Calculated properties

r²SCAN50 gives LiNCO (space group Pm, #6) a calculated smallest direct gap of 8.839 eV and a median energy of the optical transitions of 11.63 eV.
r²SCAN predicts that ZnCa₂O₃ (space group Cmc2₁, #36) (absolute temperature 600 K) has a frequency below which heat is carried (50%) of 74 cm-1 and a frequency below which heat is carried (90%) of 194 cm-1.
r²SCAN gives the Zn₂Cu₆Os₇Ru₂NiH₂ (0001) surface (space group P3m1, #156) (without spin polarization) a surface energy of 0.3 J/m².
r²SCAN gives Zr2WGe2 (space group P4/mbm) a bulk modulus of 170 GPa.
r²SCAN with HSE06 band edges gives the Nb/InGaAs₂(001) metal-semiconductor junction (remark: this method failed a lab check: a barrier's change between two contacts on one III–V crystal; this method failed a lab check: a barrier's change between two nitrides or other such compounds on Si or Ge) an electron barrier of -0.0192 eV and a hole barrier of 0.538 eV.
r²SCAN+U predicts that calcium ferrite (CaFe₂O₄) has a bulk over shear modulus of 1.86, a longitudinal sound speed of 8.00 km/s, a transverse sound speed of 4.48 km/s, a mean sound speed of 4.99 km/s, a Debye temperature of 674 K and a minimum lattice thermal conductivity of 1.9 W/(m K).
GGA-PBEsol gives wurtz-stannite CZSiS (+0.75% (001) biaxial strain) a static permittivity of 10.
r²SCAN+rVV10 gives TbRbS₂ (space group R-3m, #166) (remark: 4f levels left out) an energy above hull of 0.0 meV/atom and a density of 4.72 g/cm³.
r²SCAN+rVV10 predicts that Al₂BaTe₄ (space group I422, #97) has a field gradient Vzz (Ba) of 3.28 ×10²¹ V/m², a field gradient's asymmetry (Ba) of 0.00, a quadrupole coupling size (Ba) of 18.7 MHz, a highest NQR line (Ba) of 9.37 MHz, a field gradient Vzz (Al) of 0.35 ×10²¹ V/m² and a field gradient's asymmetry (Al) of 0.43.
r²SCAN with hybrid band edges gives an amorphous Hf₀.₉Si₀.₁O₂/GaN stack (remark: a learned potential made the glass; this method failed a lab check: barrier for electrons) an electron barrier of 2.138 eV.
r²SCAN predicts that Al₆NiCo₅ (space group Cmmm, #65) has an elastic constant (C44) of 151 GPa, an elastic constant (C55) of 150 GPa and an elastic constant (C66) of 74.0 GPa.
r²SCAN predicts that the AuHg₂PO₄ (110) surface (space group Pbam, #55) has a surface energy of 0.4 J/m².